Calculated properties

Within PET-OMAD-S (machine-learned potential), Ba2ZrGeO6 (space group Fm-3m) is found to have a cell volume V of 523.7 Å³ and a number of atoms in the cell of 40.

LaAcCuS4 (space group P21/m) was studied in DFT-r2SCAN, where its unit cell volume equals 322.4 Å³ and its number of atoms in the cell equals 14.

Zn4SSe2Te (space group P-4m2) was studied in Stillinger-Weber (force field), where its unit cell volume equals 189.1 Å³ and its number of formula units Z equals 1.

Sr2ThP2 (space group P-3m1) was studied in r²SCAN+rVV10, where its volume of the unit cell (10 atoms) equals 330.2 Å³.

Within DFT-r2SCAN, ScFe₄Be₈ (space group I4/mmm) is found to have a unit cell volume (Z = 2) of 274.0 Å³ and a volume per atom of 10.54 Å³.

Within r²SCAN+U+rVV10, Mn2Ga2S5 (space group P-3m1) is found to have a unit cell volume (9 atoms) of 180.1 Å³.

Within optB88-vdW, WPtSe₂Te₂ (space group P2/m) is found to have a unit cell volume (Z = 1) of 155.6 Å³ and a volume per atom of 25.93 Å³.

Cd₂AsI (space group R3m) was studied in PBE+D3(BJ), where its unit cell volume (hexagonal axes, 12 atoms) equals 395.6 Å³ and its volume per atom equals 32.97 Å³.

Within revTPSS, boron nitride (space group F4̄3m) is found to have a conventional cell volume (Z = 4) of 47.41 Å³.

Within SevenNet-0 (machine-learned potential), LuMoFe (space group Imma) is found to have a volume of the unit cell (Z = 4) of 211.2 Å³ and a volume per atom of 17.60 Å³.

U₂Pt₂Sn (space group P4/mbm) was studied in rVV10, where its conventional cell volume (Z = 2) equals 231.2 Å³ and its volume per atom equals 23.12 Å³.

BiAs (space group R3m) was studied in PET-OMat-S (machine-learned potential), where its unit cell volume (hexagonal axes) equals 173.2 Å³ and its number of atoms in the cell equals 6.

La₂SiTe (space group P4/mmm) was studied in r²SCAN+rVV10, where its unit cell volume (Z = 1) equals 128.1 Å³ and its volume per atom equals 32.02 Å³.

Within rVV10, Pt₄SSe₄Te₃ (space group Pm) is found to have a conventional cell volume of 278.4 Å³, a number of formula units Z of 1 and a volume per atom of 23.20 Å³.

Within DFT-r2SCAN, Na₅Au₃Hf₄O₁₂ (space group C2/m) is found to have a conventional cell volume of 644.6 Å³ and a number of atoms in the cell of 48.

Within PET-MAD-S 1.6 (machine-learned potential), Sr₂BaBN₃ (space group P4/mmm) is found to have a unit-cell volume of 132.3 Å³ and a number of atoms in the cell of 7.

lithium gallium oxide (space group P6₃/mmc) was studied in PET-MAD-S 1.6 (machine-learned potential), where its volume of the unit cell (Z = 2) equals 85.88 Å³.

Ru₂Cu₃ (space group I4/mmm) was studied in SevenNet-l3i5 (machine-learned potential), where its volume of the unit cell (Z = 2) equals 127.8 Å³.

Mo3ReS8 (space group Pmm2) was studied in rev-vdW-DF2, where its cell volume V (12 atoms) equals 212.9 Å³.

Na₅LiTePo₂ (space group Imm2) was studied in optB88-vdW, where its cell volume V (18 atoms) equals 588.8 Å³ and its volume per atom equals 32.71 Å³.

ordered Ba₀.₅Ca₀.₅Si₂ (space group I4̄m2) was studied in PET-OMat-S (machine-learned potential), where its unit cell volume equals 281.3 Å³ and its number of atoms in the cell equals 12.

CsTbGeS₄ (space group P2₁) was studied in r²SCAN+rVV10, where its unit cell volume (14 atoms) equals 380.5 Å³.

Within DFT-r2SCAN, Mn₅FeO₈ (space group R3̄) is found to have a unit cell volume (hexagonal axes) of 458.6 Å³, a number of atoms in the cell of 42 and a volume per atom of 10.92 Å³.

In₅As₄P (space group Imm2) was studied in HSEsol, where its cell volume equals 541.7 Å³, its number of formula units Z equals 2 and its volume per atom equals 27.09 Å³.